DFT results

crystal; space group; case; functional; remark; result; measured
Ba2Ge2Se5; Pnma; -; r2SCAN+rVV10; -; "Cv(50 K) 104.4 J/(mol K); Cv(100 K) 169.2 J/(mol K); Cv(200 K) 206.1 J/(mol K); Cv(298 K) 216.0 J/(mol K); Cv(600 K) 222.3 J/(mol K); Cv(1000 K) 224.1 J/(mol K)"; -
tetragonal intermetallic SrLa2Sn2; P4/mbm; -; r2SCAN; -; "energy above the convex hull 105 meV per atom; cohesive energy (E_coh) 4.01 eV per atom; density of states at the Fermi energy 0.37 per eV per atom; band value of the electronic specific heat coefficient 4.35 mJ/(mol K²); crystal density 5.79 g/cm^3; formation energy with SOC -0.777 eV per atom"; -
monoclinic AuTaO4 (gold tantalum oxide); P21/c; -; PET-MAD, harmonic, on a structure that the potential relaxed and DFT didn't; -; "ω_upper/ω_lower of the lowest phonon gap (MLIP, 1 if none) 1.15; zero-point energy from a machine-learned potential 65.9 meV per atom; vibrational contribution to the entropy at T = 298 K (ML potential) 126.0 J/(mol K)"; -
hexagonal W3MoTe6Se2; P-6m2; -; r2SCAN+rVV10; -; "vibrational contribution to the entropy at 50 K 48 J/(mol K); vibrational contribution to the entropy at 100 K 146 J/(mol K); vibrational contribution to the entropy at 200 K 310 J/(mol K); vibrational contribution to the entropy at 298 K 420 J/(mol K); vibrational contribution to the entropy at 600 K 623 J/(mol K); vibrational contribution to the entropy at 1000 K 774 J/(mol K)"; -
a-Al–Ba–B–O–N (18.6 at.% Al, 15 at.% Ba, 10.6 at.% B, 49.6 at.% O and 6.1 at.% N); -; -; r2SCAN+rVV10; a learned potential made the glass; "S_vib at T = 300 K 2.36 k_B per atom; zero-point vibrational energy 85.6 meV per atom"; -
rhombohedral Co4NiBe3GeSi; R3m; -; r2SCAN, harmonic, at constant volume; -; harmonic phonon specific heat Cph at 298 K using the r2SCAN functional 206 J/(mol K); -
monoclinic intermetallic La3Ag3Zn; C2/m; -; r2SCAN; -; "energy above the convex hull 26 meV per atom; cohesive energy (E_coh) 3.40 eV per atom; density of states at the Fermi energy 0.87 per eV per atom; band value of the electronic specific heat coefficient 14.35 mJ/(mol K²); crystal density 7.17 g/cm^3"; -
MoSn2S6; P-31m; -; PBEsol+DMFT; -; linear specific heat coefficient γ 6.912 mJ/(mol K²); -
tetragonal intermetallic PdZr2; I4/mcm; -; PBEsol+DMFT; -; linear specific heat coefficient γ 9.159 mJ/(mol K²); -
γ-Ca2SiO4; Pnma; -; r2SCAN; -; "Cv(50 K) 13.3 J/(mol K); Cv(100 K) 47.6 J/(mol K); Cv(200 K) 97.3 J/(mol K); Cv(298 K) 125.3 J/(mol K); Cv(600 K) 157.5 J/(mol K); Cv(1000 K) 168.0 J/(mol K)"; heat capacity 126.8 J/(mol K) (γ, 298 K)
tetragonal intermetallic Zr8Rh; I4/mmm; -; r2SCAN; -; "energy above the convex hull 101 meV per atom; cohesive energy (E_coh) 5.76 eV per atom; density of states at the Fermi energy 1.37 per eV per atom; band value of the electronic specific heat coefficient 29.07 mJ/(mol K²); crystal density 7.11 g/cm^3"; -
cubic intermetallic NiGa2; Fm-3m; -; r2SCAN; -; "energy above the convex hull 47 meV per atom; cohesive energy (E_coh) 3.76 eV per atom; density of states at the Fermi energy 0.39 per eV per atom; band value of the electronic specific heat coefficient 2.76 mJ/(mol K²); crystal density 7.39 g/cm^3"; -
monoclinic intermetallic Y4RuRh; C2/c; -; r2SCAN; -; "energy above the convex hull 19 meV per atom; cohesive energy (E_coh) 5.19 eV per atom; density of states at the Fermi energy 0.63 per eV per atom; band value of the electronic specific heat coefficient 8.94 mJ/(mol K²); crystal density 6.15 g/cm^3"; -
cubic TiBiO3 (titanium bismuth oxide); Pm-3m; -; PBEsol+DMFT; -; linear specific heat coefficient γ 3.845 mJ/(mol K²); -
Hf6TiSb2; P-62m; -; r2SCAN; -; "energy above the convex hull 42 meV per atom; cohesive energy (E_coh) 5.68 eV per atom; density of states at the Fermi energy 0.34 per eV per atom; band value of the electronic specific heat coefficient 7.11 mJ/(mol K²); crystal density 11.64 g/cm^3; formation energy with SOC -0.357 eV per atom"; -
rhombohedral intermetallic Pd2Ni2Zn3; R-3m; (100) surface, 10.0 Å film; PBEsol+DMFT; -; linear specific heat coefficient γ 13.720 mJ/(mol K²); -
La3Ni2In3; C2/m; -; r2SCAN; -; "energy above the convex hull 23 meV per atom; cohesive energy (E_coh) 4.09 eV per atom; density of states at the Fermi energy 0.61 per eV per atom; band value of the electronic specific heat coefficient 11.52 mJ/(mol K²); crystal density 7.30 g/cm^3"; -
monoclinic intermetallic La5Co2; C2/c; -; r2SCAN; -; "energy above the convex hull 29 meV per atom; cohesive energy (E_coh) 4.18 eV per atom; density of states at the Fermi energy 0.80 per eV per atom; band value of the electronic specific heat coefficient 13.30 mJ/(mol K²); crystal density 6.74 g/cm^3"; -
monoclinic PtNiSb4 (platinum nickel antimonide); P2/m; -; PBEsol+DMFT; -; linear specific heat coefficient γ 5.358 mJ/(mol K²); -
monoclinic Hf2ZnAs (hafnium zinc arsenide); P21/m; -; r2SCAN; -; "energy above the convex hull 62 meV per atom; cohesive energy (E_coh) 4.95 eV per atom; density of states at the Fermi energy 0.43 per eV per atom; band value of the electronic specific heat coefficient 4.08 mJ/(mol K²); crystal density 11.57 g/cm^3; formation energy with SOC -0.684 eV per atom"; -
monoclinic K3BaAc2O6 (potassium barium actinium oxide); C2/m; -; r2SCAN; -; "energy above the convex hull 49 meV per atom; cohesive energy (E_coh) 4.85 eV per atom; density of states at the Fermi energy 0.56 per eV per atom; band value of the electronic specific heat coefficient 15.8 mJ/(mol K²); crystal density 5.48 g/cm^3; formation energy with SOC -2.467 eV per atom"; -
TiO; P-62m; +0.75% biaxial strain in the (0001) plane; PBEsol+DMFT; -; linear specific heat coefficient γ 0.572 mJ/(mol K²); -
monoclinic Na2Pr4O2Cl9; P21/m; -; r2SCAN; -; "vibrational contribution to the entropy at 50 K 75 J/(mol K); vibrational contribution to the entropy at 100 K 216 J/(mol K); vibrational contribution to the entropy at 200 K 440 J/(mol K); vibrational contribution to the entropy at 298 K 593 J/(mol K); vibrational contribution to the entropy at 600 K 879 J/(mol K); vibrational contribution to the entropy at 1000 K 1093 J/(mol K)"; -
tetragonal intermetallic IrAu8; I4/mmm; -; r2SCAN; -; "energy above the convex hull 162 meV per atom; cohesive energy (E_coh) 3.67 eV per atom; density of states at the Fermi energy 0.53 per eV per atom; band value of the electronic specific heat coefficient 11.34 mJ/(mol K²); crystal density 19.06 g/cm^3; formation energy with SOC 0.149 eV per atom"; -